Simulation summary

We ran DFT (r2SCAN) on orthorhombic AgCa2Ge2Si (Fmmm, no. 69) and found that its nearest neighbours (Ge–Si) is 2.38 Å, its nearest neighbours (Ag–Si) is 2.43 Å, its nearest neighbours (Ca–Si) is 3.21 Å and its nearest neighbours (Ca–Ag) is 3.24 Å.